DFT results

Crystal, Symmetry, Case, Theory, Remark, Result
Ga3PAs2, "P3m1, #156", +0.5% uniaxial strain along [0001], MS2, -, V/N 22.3 Å^3/atom
Ag2TeF6, "P4_2/mnm, #136", -, r2SCAN meta-GGA, -, r2SCAN band gap before spin-orbit correction 2.92 eV
Nb3V8Pt, "R3m, #160", -, r2SCAN meta-GGA, -, imaginary dielectric function ε_2 (interband only) at 3 eV 19; imaginary dielectric function ε_2 (interband only) at 5 eV 13
Mo3S5Se, "R3, #146", on the lattice of Zr3S5Se, r2SCAN+rVV10, -, ⟨d_NN⟩ 2.420 Å; average of the 6 shortest interatomic distances from the Mo site 2.557 Å
Mg3VO4, Cmmm, at 300 K, r2SCAN+U, -, 50% thermal conductivity accumulation frequency at 100 nm grain size 209 cm-1; 90% thermal conductivity accumulation frequency at 100 nm grain size 374 cm-1
CoGeF6, R-3, -, r2SCAN+U, -, average cobalt spin moment with its induced spin polarisation included 3 μ_B
La4Mg3In, "R-3m, #166", -, r2SCAN meta-GGA, -, hyperbolic bandwidth 0.00 eV; avg. Im ε_inter for λ from 800 to 2500 nm 32
RbAuBr4, P21/c, interstitial H, HSE06 hybrid DFT, further charges may be stable, E(0/+) - E_VBM 1.52 eV; E_CBM - E(0/+) 0.92 eV; E(-/0) - E_VBM 2.39 eV; E_CBM - E(-/0) 0.04 eV
barium ferroniobate (Ba2FeNbO6), "Fm-3m, #225", -, r2SCAN+U, -, ΔH_f -2.93 eV atom⁻¹
Sc2SnN, "P6_3/mmc, #194", -, DFT (PBEsol), -, incompressibility 117 GPa
amorphous Zr0.6Si0.4O1.22N0.52/4H-SiC heterojunction, -, -, r2SCAN with hybrid band edges, a learned potential made the glass, valence band discontinuity ΔE_v (positive if higher in 4H-SiC) 1.257 eV
barium zirconium oxide (BaZrO3), "R-3c, #167", electrons, HSE06 + spin-orbit coupling, -, peak thermoelectric power factor per relaxation time at 300 K 12 ×10¹⁰ W/(m K² s); peak thermoelectric power factor per relaxation time at 600 K 39 ×10¹⁰ W/(m K² s); peak thermoelectric power factor per relaxation time at 900 K 76 ×10¹⁰ W/(m K² s)